DFT results

G0W0 and the Bethe-Salpeter equation, for the lowest exciton, which may be dark or indirect run on orthorhombic SrGa2S4 (strontium gallium sulfide) (space group Fddd, orthorhombic), r2SCAN-optimized structure finished: theoretical optical gap = 4.31 eV; vs experiment: band gap 4.4 eV (orthorhombic)